First-principles data

| Compound | Symmetry | Method | Result |
|---|---|---|---|
| CuNi4AlSe8 | F-43m | DFT (PBE) | unit cell volume (Z = 4) 1075 Å³ |
| Cs₂Na₂Mg₄As₃P | I4mm | SCAN+rVV10 | unit cell volume 674.8 Å³; number of atoms in the cell 24 |
| half-Heusler LiMgBi | - | r2SCAN+rVV10 | unit cell volume 307.8 Å³; number of formula units Z 4 |
| Cs₂CaMgMn₂Bi₄ | P4₂/mcm | r2SCAN meta-GGA | unit cell volume (20 atoms) 730.4 Å³ |
| TiGe | F4̄3m | DFT-LDA | unit cell volume (8 atoms) 185.3 Å³ |
| ZnCdTe₂ | R3m | DFT (PBEsol) | unit cell volume (hexagonal axes, 12 atoms) 372.1 Å³ |
| BaCu2SnS4 | P3121 | HSE06 hybrid DFT | unit cell volume 562.3 Å³; number of formula units Z 3 |
| LaF3 | P-3c1 | r2SCAN meta-GGA | unit cell volume (Z = 6) 328.6 Å³ |
| Hf₃CrSe₈ | P3̄m1 | rev-vdW-DF2 | unit cell volume (Z = 1) 282.4 Å³ |
| Rb₂Ni₃S₄ | Fmmm | r2SCAN meta-GGA | unit cell volume 804.3 Å³; number of formula units Z 4; volume per atom 22.34 Å³ |
| Al₂B₂P₃As | P3m1 | DFT (PBEsol) | unit cell volume 129.7 Å³; number of formula units Z 1 |
| CsRb2I3 | P-3m1 | DFT (PBEsol) | unit cell volume 305.6 Å³; number of atoms in the cell 6 |
| Sr₁₆V₇WO₃₂ | P4/mmm | r2SCAN+U | unit cell volume 754.9 Å³; number of formula units Z 1 |
| TaNiPt₂ | Pmmn | r2SCAN meta-GGA | unit cell volume (8 atoms) 115.8 Å³ |
| BiPTa₂O₄S₄ | Cm | DFT (PBE) | unit cell volume 512.5 Å³; number of formula units Z 2 |
| Cs₃Mo₁₂O₃₆(AsO₄) | I23 | r2SCAN+U | unit cell volume 1767 Å³; number of formula units Z 2 |